Computed values

Sc$_2$InN$_3$ (space group Immm) | PBEsol | Debye temperature Θ$_D$ from the average sound velocity 679.6 K
RuCuTi$_2$ (space group P4/mmm) | PBEsol | Debye temperature Θ$_D$ from the average sound velocity 410.8 K
Cs3LiF4 (space group Pm-3m) | PET-OMAD-S (machine-learned potential) | Debye temperature Θ$_D$ from the average sound velocity 200.7 K
2H-silicon | PBEsol | Debye temperature Θ$_D$ from the average sound velocity 618.8 K; vs lab value: Si (diamond, Fd-3m): Debye temperature = 658 K (below 4 K)